Simulation summary

Formula  Symmetry  Theory  Resistivity–mean free path product along the worst axis [×10⁻¹⁶ Ω m²]
rhombohedral Sc<sub>2</sub>SiZn<sub>16</sub>  R3m, #160  r2SCAN  21.6
tetragonal CaH<sub>4</sub>Th  P4/mmm, #123  r2SCAN  27.6
tetragonal CCoGaLa<sub>2</sub>  P4/mmm, #123  r2SCAN  32.5
tetragonal AgBa<sub>2</sub>Ge<sub>4</sub>In<sub>3</sub>  P-4m2, #115  r2SCAN  104